DFT results

Formula & Space group & Functional & Result \\
\hline
AgBaO$_3$Y & P2$_1$/m, #11 & r2SCAN meta-GGA & gap slope with pressure 28.1 meV/GPa; computed gap slope with log volume -2.51 eV; computed least direct gap slope with log volume -2.60 eV; hydrostatic bulk modulus 89.0 GPa \\
MgNiO$_3$ & R$\bar{3}$, #148 & r²SCAN+U & gap slope with pressure 12.1 meV/GPa; computed gap slope with log volume -2.25 eV; computed least direct gap slope with log volume -2.33 eV; hydrostatic bulk modulus 186 GPa \\
B$_4$MgO$_7$ & Cmcm, #63 & r2SCAN meta-GGA & gap slope with pressure 37.9 meV/GPa; computed gap slope with log volume -8.37 eV; computed least direct gap slope with log volume -8.45 eV; hydrostatic bulk modulus 220 GPa \\
F$_6$Mn$_4$O & P4$_2$/nmc, #137 & r²SCAN+U & gap slope with pressure 9.4 meV/GPa; computed gap slope with log volume -1.04 eV; computed least direct gap slope with log volume -1.04 eV; log moment slope with log volume 0.08; hydrostatic bulk modulus 110 GPa \\